Calculated properties

compound, space group, method, remark, exothermicity of N2 uptake (RPA) [eV per molecule]
Ta3Ge, I-4, "the RPA on a reaction (on r2SCAN's orbitals, with some energies from r2SCAN)", from its rivals, 5.37